Within DFT-r2SCAN, CuNi2Cr (P4/mmm, no. 123) is found to have a magnetic moment of 0.00 μB per atom.